[r2SCAN+rVV10] CuSbAs₂ [I4̄2d]: isochoric molar heat capacity at 50 K = 34.4 J/(mol K), isochoric molar heat capacity at 100 K = 67.2 J/(mol K), isochoric molar heat capacity at 200 K = 89.2 J/(mol K), isochoric molar heat capacity at 298 K = 94.8 J/(mol K), isochoric molar heat capacity at 600 K = 98.4 J/(mol K), isochoric molar heat capacity at 1000 K = 99.2 J/(mol K)
[r2SCAN] Y2HfO5 [Cmcm]: isochoric molar heat capacity at 50 K = 23.2 J/(mol K), isochoric molar heat capacity at 100 K = 66.4 J/(mol K), isochoric molar heat capacity at 200 K = 127.2 J/(mol K), isochoric molar heat capacity at 298 K = 157.6 J/(mol K), isochoric molar heat capacity at 600 K = 186.4 J/(mol K), isochoric molar heat capacity at 1000 K = 194.4 J/(mol K)
[r2SCAN] scheelite-type LuVO₄: isochoric molar heat capacity at 50 K = 16.8 J/(mol K), isochoric molar heat capacity at 100 K = 46.8 J/(mol K), isochoric molar heat capacity at 200 K = 87.6 J/(mol K), isochoric molar heat capacity at 298 K = 110.4 J/(mol K), isochoric molar heat capacity at 600 K = 136.2 J/(mol K), isochoric molar heat capacity at 1000 K = 144.6 J/(mol K)
[r2SCAN] double perovskite Sr₂MgMoO₆ [I4/m]: isochoric molar heat capacity at 50 K = 37 J/(mol K), isochoric molar heat capacity at 100 K = 90 J/(mol K), isochoric molar heat capacity at 200 K = 160 J/(mol K), isochoric molar heat capacity at 298 K = 196 J/(mol K), isochoric molar heat capacity at 600 K = 233 J/(mol K), isochoric molar heat capacity at 1000 K = 243 J/(mol K)
[r2SCAN] EuPt₂ [Fd3̄m]: isochoric molar heat capacity at 50 K = 38.7 J/(mol K), isochoric molar heat capacity at 100 K = 61.5 J/(mol K), isochoric molar heat capacity at 200 K = 71.1 J/(mol K), isochoric molar heat capacity at 298 K = 73.2 J/(mol K), isochoric molar heat capacity at 600 K = 74.4 J/(mol K), isochoric molar heat capacity at 1000 K = 74.7 J/(mol K)
[r2SCAN] ScWN₃ [P2₁/m]: isochoric molar heat capacity at 50 K = 12.5 J/(mol K), isochoric molar heat capacity at 100 K = 33.5 J/(mol K), isochoric molar heat capacity at 200 K = 68.0 J/(mol K), isochoric molar heat capacity at 298 K = 88.5 J/(mol K), isochoric molar heat capacity at 600 K = 112.5 J/(mol K), isochoric molar heat capacity at 1000 K = 120.0 J/(mol K)
[r2SCAN+rVV10] Pa₂N₃Cl [C2/m]: isochoric molar heat capacity at 50 K = 26.4 J/(mol K), isochoric molar heat capacity at 100 K = 60.6 J/(mol K), isochoric molar heat capacity at 200 K = 100.8 J/(mol K), isochoric molar heat capacity at 298 K = 121.2 J/(mol K), isochoric molar heat capacity at 600 K = 141.0 J/(mol K), isochoric molar heat capacity at 1000 K = 146.4 J/(mol K)
[r2SCAN] Ti₃Nb₂C₄ [C2/m]: isochoric molar heat capacity at 50 K = 10.8 J/(mol K), isochoric molar heat capacity at 100 K = 50.4 J/(mol K), isochoric molar heat capacity at 200 K = 119.7 J/(mol K), isochoric molar heat capacity at 298 K = 160.2 J/(mol K), isochoric molar heat capacity at 600 K = 204.3 J/(mol K), isochoric molar heat capacity at 1000 K = 216.9 J/(mol K)
[r2SCAN] SrHf₄(AsO₄)₆ [R3̄]: isochoric molar heat capacity at 50 K = 133 J/(mol K), isochoric molar heat capacity at 100 K = 301 J/(mol K), isochoric molar heat capacity at 200 K = 518 J/(mol K), isochoric molar heat capacity at 298 K = 637 J/(mol K), isochoric molar heat capacity at 600 K = 788 J/(mol K), isochoric molar heat capacity at 1000 K = 840 J/(mol K)
[r2SCAN] Na₂Ca(SO₄)₂ [C2/c]: isochoric molar heat capacity at 50 K = 51 J/(mol K), isochoric molar heat capacity at 100 K = 116 J/(mol K), isochoric molar heat capacity at 200 K = 182 J/(mol K), isochoric molar heat capacity at 298 K = 222 J/(mol K), isochoric molar heat capacity at 600 K = 282 J/(mol K), isochoric molar heat capacity at 1000 K = 307 J/(mol K)
[r2SCAN] LiBeP [P4/nmm]: isochoric molar heat capacity at 50 K = 3.9 J/(mol K), isochoric molar heat capacity at 100 K = 20.4 J/(mol K), isochoric molar heat capacity at 200 K = 47.4 J/(mol K), isochoric molar heat capacity at 298 K = 59.7 J/(mol K), isochoric molar heat capacity at 600 K = 70.5 J/(mol K), isochoric molar heat capacity at 1000 K = 73.2 J/(mol K)
[r2SCAN+rVV10] hexagonal HgO: isochoric molar heat capacity at 50 K = 19.0 J/(mol K), isochoric molar heat capacity at 100 K = 28.0 J/(mol K), isochoric molar heat capacity at 200 K = 37.6 J/(mol K), isochoric molar heat capacity at 298 K = 42.8 J/(mol K), isochoric molar heat capacity at 600 K = 47.8 J/(mol K), isochoric molar heat capacity at 1000 K = 49.0 J/(mol K); vs experimental value: HgO (red orthorhombic, Pnma): heat capacity 44.06 J/(mol K) (single crystal, 298 K)
[r2SCAN] Si₂ON₂ [Cmc2₁]: isochoric molar heat capacity at 50 K = 3.5 J/(mol K), isochoric molar heat capacity at 100 K = 17.0 J/(mol K), isochoric molar heat capacity at 200 K = 45.5 J/(mol K), isochoric molar heat capacity at 298 K = 67.5 J/(mol K), isochoric molar heat capacity at 600 K = 102.0 J/(mol K), isochoric molar heat capacity at 1000 K = 115.5 J/(mol K)
[r2SCAN] Rb₂NaAl₃F₁₂ [P2₁/m]: isochoric molar heat capacity at 50 K = 79 J/(mol K), isochoric molar heat capacity at 100 K = 171 J/(mol K), isochoric molar heat capacity at 200 K = 297 J/(mol K), isochoric molar heat capacity at 298 K = 360 J/(mol K), isochoric molar heat capacity at 600 K = 421 J/(mol K), isochoric molar heat capacity at 1000 K = 439 J/(mol K)
[r2SCAN] Y₂GeO₄(CO₃) [P1̄]: isochoric molar heat capacity at 50 K = 26 J/(mol K), isochoric molar heat capacity at 100 K = 80 J/(mol K), isochoric molar heat capacity at 200 K = 151 J/(mol K), isochoric molar heat capacity at 298 K = 189 J/(mol K), isochoric molar heat capacity at 600 K = 240 J/(mol K), isochoric molar heat capacity at 1000 K = 260 J/(mol K)
[r2SCAN] BaNi2Si2 [Cmcm]: isochoric molar heat capacity at 50 K = 31.5 J/(mol K), isochoric molar heat capacity at 100 K = 65.5 J/(mol K), isochoric molar heat capacity at 200 K = 99.5 J/(mol K), isochoric molar heat capacity at 298 K = 112.0 J/(mol K), isochoric molar heat capacity at 600 K = 121.0 J/(mol K), isochoric molar heat capacity at 1000 K = 123.5 J/(mol K)